Simulation summary

MgCr5TeSe7 (R3m); GGA-PBEsol; volume of the unit cell (hexagonal axes): 897.7 Å³; number of atoms in the cell: 42; volume per atom: 21.37 Å³
Na2HgTe (Fm-3m); r2SCAN+rVV10; volume of the unit cell: 427.5 Å³; number of formula units Z: 4; volume per atom: 26.72 Å³
YScO3 (R3c); LDA; volume of the unit cell (hexagonal axes, 30 atoms): 367.1 Å³
Na3LiDy4Cu24O32 (Im-3); r2SCAN+U; volume of the unit cell: 1353 Å³; number of formula units Z: 2
LiSr2NTe (P4/mmm); GGA-PBEsol; volume of the unit cell (Z = 1): 115.2 Å³
Lu2AlInO6 (P21/c); GGA-PBEsol; volume of the unit cell: 223.4 Å³; number of formula units Z: 2
Zr5Sb4 (P63/mcm); GGA-PBEsol; volume of the unit cell (18 atoms): 388.4 Å³
Ba3BeN2Se (P4/mmm); GGA-PBEsol; volume of the unit cell (7 atoms): 172.7 Å³